compound	space group	functional	result
orthorhombic ordered In₂.₅Ga₀.₅Sn	Pbam, orthorhombic	DFT-r2SCAN	CIE 1976 lightness 96; a* value 0.00; b* 0.00; CIELAB chroma C* 1
trigonal CeCl₂GeY	P3m1, trigonal	r2SCAN+rVV10	m_e* (∥ ab) 0.32 m0; effective mass of electrons along the crystallographic c axis 0.93 m0
monoclinic CFK₂O₃Rb	C2, monoclinic	DFT-HSE06	theoretical band gap 5.70 eV
monoclinic C₁₃H₂₀O₇	P2₁, monoclinic	r2SCAN+rVV10	formation energy from the elements -0.37 eV atom⁻¹
Sr6MgZn5	Cmmm	DFT-r2SCAN	average Bader volume of Sr 22.7 Å^3; average Bader volume of Mg 35.8 Å^3; average Bader volume of Zn 38.6 Å^3
tetragonal Ba₄Ca₅Sr₄	I4/m, tetragonal	DFT-r2SCAN	Ba-site V_zz -2.36 ×10²¹ V/m²; EFG asymmetry parameter η at the Ba site 0.19; magnitude of the Ba quadrupole coupling constant 13.4 MHz; highest-frequency Ba NQR line 6.76 MHz; Sr-site V_zz 1.62 ×10²¹ V/m²; EFG asymmetry parameter η at the Sr site 0.09
monoclinic In₃ScSe₆Y₂	C2/m, monoclinic	r2SCAN+rVV10	root-mean-square displacement of Y along one axis at 0 K 0.041 Å; root-mean-square displacement of Sc along one axis at 0 K 0.049 Å; root-mean-square displacement of In along one axis at 0 K 0.057 Å; root-mean-square displacement of Se along one axis at 0 K 0.045 Å
tetragonal Ba₂Cu₂O₇TlY	P4/mmm, tetragonal	r2SCAN+U	formation energy from the elements -2.13 eV atom⁻¹
monoclinic AuGaNi	C2/m, monoclinic	DFT-r2SCAN	interband contribution to ε_2 at 0.5 eV 88; interband contribution to ε_2 at 0.75 eV 52; interband contribution to ε_2 at 1 eV 40; interband contribution to ε_2 at 1.25 eV 46; interband contribution to ε_2 at 1.5 eV 38; interband contribution to ε_2 at 2 eV 17
ilmenite-type O₃TiZn	-	a fit to the RPA's screening (on r2SCAN's bands)	screening parameter 1.46 Å⁻¹
KMgNiCl6	C2	DFT-HSE06	theoretical min. direct gap 1.47 eV
hexagonal AgIn₃IrPdY₃	P-6, hexagonal	DFT-r2SCAN	bulk modulus K 92 GPa